Calculations on RbRuO3 (space group R-3m) with r²SCAN yield a volume of 15.3 Å³/atom.